Simulation summary

* B2 MgY (Pm-3m), +2.4% uniaxial strain along [110], other dimensions held: GGA-PBEsol mean distance to the closest neighbouring atom 3.255 angstrom, shortest Mg–neighbor distance in the first coordination shell 3.255 angstrom, longest center-to-vertex distance in the Mg coordination polyhedron 3.307 angstrom
* WC-type molybdenum monocarbide: r²SCAN N(E) within ~0.2 eV of E_F 0.196 states/eV per atom, Fermi-surface average of v_F 5.789 10⁵ m/s, directionally averaged bare plasma frequency 4.166 eV, in-plane Drude plasma frequency 4.340 eV, bare c-axis plasma frequency ω_p,c 3.794 eV, bulk resistivity × MFP, directional mean 17.27 10⁻¹⁶ Ω m²